Simulation summary

1. BaSrTiNbO₆ [F4̄3m]: DFT (r2SCAN) cell volume 516.8 Å³, number of formula units Z 4
2. Al₅InSb₄As₂ [Cm]: DFT (PBEsol) cell volume (24 atoms) 668.1 Å³
3. BaCdSiS₄ [Ama2]: DFT (PBEsol) cell volume (84 atoms) 2129 Å³, volume per atom 25.35 Å³
4. TiCoGe [Pnma]: DFT (PBEsol) cell volume (Z = 4) 160.2 Å³
5. Mg₂MnSnO₆ [C2/m]: r2SCAN+U+rVV10 cell volume 873.6 Å³, number of atoms in the cell 80
6. K₂CdZrO₄ [I4̄]: hybrid DFT (HSE06) (remark: doubtful: it relaxed to a cell whose proportions differ from the given one's by over 8%) cell volume (Z = 2) 307.5 Å³
7. MgIn2HfO6 [R-3]: hybrid DFT (HSE06) cell volume (hexagonal axes) 371.1 Å³, number of atoms in the cell 30
8. VO2 [Pbca]: DFT (r2SCAN) cell volume 244.3 Å³, number of formula units Z 8, volume per atom 10.18 Å³
9. BaGdO₂ [C2/m]: DFT (PBEsol) cell volume 134.4 Å³, number of formula units Z 2
10. Cd4STe3 [Pmm2]: DFT (r2SCAN) cell volume 260.3 Å³, number of formula units Z 1
11. LiLaSb₂O₇ [I4̄m2]: DFT (r2SCAN) cell volume (Z = 2) 298.7 Å³
12. Li2VP2O8 [Cc]: PBE+U cell volume (Z = 4) 665.1 Å³
13. GaAl₂P₂As [Cm]: GFN1-xTB (tight binding) cell volume (Z = 4) 524.1 Å³
14. Pb₈Sn₂Se₆Te₃S [Pm]: PET-OMAD-S (machine-learned potential) cell volume 583.4 Å³, number of atoms in the cell 20, volume per atom 29.17 Å³
15. PbAs₂O₆ [P3̄1m]: DFT (r2SCAN) cell volume (Z = 1) 114.6 Å³, volume per atom 12.73 Å³
16. IrPtAl2 [Cmme]: DFT (PBEsol) cell volume (Z = 4) 226.4 Å³, volume per atom 14.15 Å³